At the r²SCAN level, Pb2GeO6 [P42/mnm] shows a ΔHf of -1.20 eV per atom.
At the r²SCAN+rVV10 level, a (0 0 1)-oriented surface of VO3 (vanadium oxide) [C2/m] (outermost layer O, subsurface O, from the bulk band edges) shows a surface ionization energy of 7.51 eV.
According to r²SCAN, La2Pd3InSn4 [P-4m2] has a reflectance at 450 nm of 49 %, a reflectance at 550 nm of 52 %, a reflectance at 633 nm of 54 % and a reflectance at 650 nm of 54 %.
According to MS-B86bl, ZrSi2C3 [Pmm2] has a mean atomic volume of 12.4 A^3/atom.
According to HSE, Nb3TeBr4Cl3 [P3m1] has a calculated monolayer band gap of 1.69 eV.
At the r²SCAN level, the Mg-Zr-Ru-Pt compound MgZrRuPt [F-43m] shows a plasma frequency ωp of 2.61 eV, a square root of the mean-square Fermi velocity of 5.68 ×10⁵ m/s and a resistivity–mean free path product (ρλ) of 43.1 ×10⁻¹⁶ Ω m².
At the r²SCAN level, ZnSbF5 [Cc] shows an elastic tensor component C11 of 39.9 GPa, an elastic tensor component C12 of 1.5 GPa, an elastic tensor component C13 of 12.8 GPa, an elastic tensor component C22 of 40.6 GPa, an elastic tensor component C23 of 12.6 GPa and an elastic tensor component C33 of 35.8 GPa.
At the r²SCAN level, the Mn-Cu-Hg compound MnCu4Hg5 [P4/mmm] (-2.4% (001) biaxial strain) shows a lattice parameter along the a axis of 3.064 angstrom, a c-axis lattice parameter of 17.60 angstrom, a density ρ of 13.18 g/cc, a mean distance to the closest neighbouring atom of 2.779 angstrom, a shortest Hg–X distance (X in the first shell) of 2.762 angstrom and a longest center-to-vertex distance in the Hg coordination polyhedron of 3.831 angstrom.
According to r²SCAN, Sc2ZrSnC (scandium zirconium tin carbide) [P4/mmm] has a DOS at the Fermi level (SOC included) of 0.52 per eV per atom.
According to r²SCAN+rVV10, the Ba-Au-Sn-Bi compound Ba2Au4SnBi3 [P-4m2] has a DOS at the Fermi level (SOC included) of 0.32 per eV per atom.
According to r²SCAN with HSE06 band edges, interstitial H in Er3CuSnS7 (erbium copper tin sulfide) [P6_3] (in the growth regime where the defect forms most readily) has a defect formation energy at the valence band maximum (q = +1) of 0.24 eV and a defect formation energy at the valence band maximum (q = -1) of 3.92 eV.
According to r²SCAN, the Ba-Ca compound Ba13Ca3 [Amm2] has a magnetization M of 0.04 Bohr magnetons per atom.